Calculated properties

| crystal | symmetry | system | method | result |
|---|---|---|---|---|
| HfBeSi | P63/mmc | - | r²SCAN | phonon entropy S$_{ph}$(50 K) 3.9 J/(mol K); phonon entropy S$_{ph}$(100 K) 15.9 J/(mol K); phonon entropy S$_{ph}$(200 K) 41.1 J/(mol K); phonon entropy S$_{ph}$(298 K) 62.1 J/(mol K); phonon entropy S$_{ph}$(600 K) 107.1 J/(mol K); phonon entropy S$_{ph}$(1000 K) 143.4 J/(mol K) |
| Ta$_{2}$RhAuCo$_{2}$Cd$_{2}$ | No. 115 | +1% isotropic strain within the (110) plane | PBEsol+DMFT | electronic heat capacity coefficient 33.096 mJ/(mol K²) |
| Li$_{2}$As | No. 190 | - | r²SCAN | E_above_hull 0.0 meV atom⁻¹; cohesive energy 2.75 eV per atom; density of states at the Fermi level 0.17 per eV per atom; unrenormalised electronic heat capacity coefficient 1.20 mJ/(mol K²); mass per unit volume 3.15 g/cc |
| TiGaAl | No. 187 | fixed ScGaAl cell | PBEsol+DMFT | electronic heat capacity coefficient 6.189 mJ/(mol K²) |